Simulation summary

Formula & Symmetry & System & Method & Calculated bandgap [eV] \\
\hline
monoclinic Sb$_2$Se$_6$Tl$_3$Y & C2/m, no. 12 & - & r²SCAN+rVV10 & 0.86 \\
L12 AgCu$_3$ & Pm$\bar{3}$m, no. 221 & - & r2SCAN & 0.00 \\
tetragonal Al$_3$CaIr$_2$ & P4/mmm, no. 123 & - & HSE06 & 0.00 \\
Lu0.7In1.3Si2O7 & C2/m & random alloy & HSE06 & 5.12 \\